DFT results

compound	symmetry	method	remark	excess enthalpy over a mechanical mixture of P3221 HgTe and P3221 HgS [meV per atom]
Hg₆S₅Te	P1, No. 1	hybrid DFT (HSE06)	doubtful: it includes the strain energy of another functional's geometry	15.13